Simulation summary

Within PET-MAD-S 1.6 (machine-learned potential), tetragonal WMo2 (space group I4/mmm) is found to have a volume of 15.9 Å3/atom.